At the PET-MAD-S 1.6 (machine-learned potential) level, SrCa$_{2}$MoN$_{4}$ (Pmn2$_{1}$) shows a volume of the conventional unit cell (Z = 2) of 278.9 Å³.
According to DFT-r2SCAN, Gd$_{8}$C$_{8}$Br$_{3}$ (Pmm2) has a volume of the conventional unit cell of 384.4 Å³ and a number of formula units Z of 1.
According to BEEF-vdW, Sr$_{2}$Ag$_{4}$Te$_{3}$S (Amm2) has a volume of the conventional unit cell of 555.7 Å³ and a number of atoms in the cell of 20.
According to DFT-HSE06, LaPo (Fm$\bar{3}$m) has a volume of the conventional unit cell of 288.6 Å³ and a number of formula units Z of 4.
At the DFT-HSE06 level, CaLa2Nb2O9 (I4/mmm) shows a volume of the conventional unit cell of 385.0 Å³ and a number of formula units Z of 2.
According to r²SCAN+rVV10, CuInSiSe$_{4}$ (I$\bar{4}$) has a volume of the conventional unit cell (14 atoms) of 344.5 Å³.
According to DFT (LDA), BaPdO$_{3}$ (C2/m) has a volume of the conventional unit cell of 285.7 Å³, a number of atoms in the cell of 20 and a volume per atom of 14.28 Å³.
At the DFT-PBEsol level, Sr$_{3}$AsCl$_{3}$ (Pm$\bar{3}$m) shows a volume of the conventional unit cell (Z = 1) of 217.8 Å³ and a volume per atom of 31.12 Å³.
At the PET-OMat-S (machine-learned potential) level, MnRhPtZn (F$\bar{4}$3m) shows a volume of the conventional unit cell (Z = 4) of 227.3 Å³ and a volume per atom of 14.20 Å³.
At the OFR2 level, kesterite Cu$_{2}$ZnGeSe$_{4}$ shows a volume of the conventional unit cell (Z = 2) of 341.4 Å³.
According to DFT-PBE, LuNiC$_{2}$ (Amm2) has a volume of the conventional unit cell of 93.13 Å³ and a number of atoms in the cell of 8.
According to DFT (LDA), Al$_{3}$Mo$_{2}$Cu (P4/mmm) has a volume of the conventional unit cell of 86.10 Å³ and a number of atoms in the cell of 6.